Calculated properties

We ran r²SCAN on Zn4PbS5 (space group I4/mmm) and found that its density is 5.602 g/cm³, its mean distance to the nearest neighbour is 2.456 Å, its lattice constant a is 3.817 Å, its lattice constant c is 25.60 Å and its mean distance from the Zn site to its 6 nearest neighbours is 2.631 Å.

We ran r²SCAN on CrNi2Ir (space group P4/mmm) and found that its nearest neighbours (Cr–Ir) is 2.56 Å and its nearest neighbours (Ni–Ni) is 2.56 Å.

When NpRbH2Br8 (space group P-1) is calculated with r2SCAN+rVV10, the volume is 33 Å³ per atom.

We ran AM05 on LaY2NC2 (space group P-3m1) (+2% biaxial strain in the (0001) plane) and found that its volume is 17 Å³ per atom.